First-principles data

When CsRbMnCl4 (space group P21/m) is calculated with r2SCAN+U+rVV10, the b-axis hole effective mass is 0.68 m_0 and the a-axis hole mass mh,a is 22 m_0.
When Na4ThW4O16 (space group I4_1/a, No. 88) is calculated with r2SCAN, the me* in the ab plane is 4.9 m_0 and the conduction-band effective mass along c is 12 m_0.
When Rb3MoF8 (space group Cmc2_1, No. 36) is calculated with r2SCAN+U shifted to the HSE06 gap, the computed absorption onset energy minus bandgap is 0.78 eV, the absorption threshold for vertical transitions at α = 10 μm⁻¹ is 5.57 eV, the direct optical absorption coefficient α at λ = 589 nm is 0.00 per μm and the ideal solar cell efficiency for a 0.5 μm thick absorber with direct absorption only is 1.7 %.
We ran r2SCAN on SrRh2SnSb (space group P4/nmm, No. 129) and found that its Drude plasma frequency is 3.78 eV, its square root of the mean-square Fermi velocity is 4.14 ×10⁵ m/s, its ρλ is 15.3 ×10⁻¹⁶ Ω m², its lowest Drude plasma frequency is 2.92 eV, its plasma frequency along the direction where it is highest is 4.14 eV and its ρλ product along the best axis is 12.7 ×10⁻¹⁶ Ω m².